BaIn₂Bi (space group Cmcm); r2SCAN+rVV10, with independent particles; Im(ñ) of the film at 193 nm: 1.97; n (film, λ = 193 nm): 0.67